Computed values

## ScPdP [F-43m]
WC results
lowest zone-center optical phonon frequency (negative if imaginary): 228.9 cm^-1

## Ca4Pt [Pm-3m], on the lattice of Ca4Ni
HISS results
lowest zone-center optical phonon frequency (negative if imaginary): 53.01 cm^-1

## ZrAu3 [P6_3/mmc]
GGA-PBEsol results
lowest zone-center optical phonon frequency (negative if imaginary): 36.66 cm^-1
ρph(300 K) in the ab plane: 38.88 μΩ·cm
c-axis resistivity due to electron-phonon scattering at 300 K: 64.71 μΩ·cm
electron-phonon coupling constant λ: 0.747
mean free path of electrons at 300 K: 3.322 nm

## PtTe2 [P-3m1]
rev-vdW-DF2 results
lowest zone-center optical phonon frequency (negative if imaginary): 107.0 cm^-1